First-principles data

Crystal & Symmetry & Method & Result \\
\hline
SmNiSi₃ & Cmmm & r²SCAN & mean Bader charge (Sm) 1.49 e; mean Bader charge (Ni) -0.88 e; mean Bader charge (Si) -0.20 e \\
Ba₂AcSbO₆ & R-3 & r²SCAN & mean Bader charge (Ba) 1.58 e; mean Bader charge (Ac) 2.23 e; mean Bader charge (Sb) 3.02 e; mean Bader charge (O) -1.40 e \\
Sr2Pt4Ga3Sn & P-4m2 & r²SCAN & mean Bader charge (Sr) 1.45 e; mean Bader charge (Pt) -1.23 e; mean Bader charge (Ga) 0.50 e; mean Bader charge (Sn) 0.54 e \\
La₅In₃O & I4/mcm & r²SCAN & mean Bader charge (La) 1.34 e; mean Bader charge (In) -1.76 e; mean Bader charge (O) -1.41 e \\
CsCu4Cl7 & Pmn21 & r2SCAN+U+rVV10 & mean Bader charge (Cs) 0.89 e; mean Bader charge (Cu) 0.82 e; mean Bader charge (Cl) -0.59 e \\
Ni5(PO4)4 & P-1 & r2SCAN+U & mean Bader charge (Ni) 1.47 e; mean Bader charge (P) 3.88 e; mean Bader charge (O) -1.43 e \\
La₄RhZn & F-43m & r²SCAN & mean Bader charge (La) 0.76 e; mean Bader charge (Rh) -1.92 e; mean Bader charge (Zn) -1.09 e \\
CaCuZnGe2 & I-4m2 & r²SCAN & mean Bader charge (Ca) 1.41 e; mean Bader charge (Cu) -0.12 e; mean Bader charge (Zn) 0.18 e; mean Bader charge (Ge) -0.73 e \\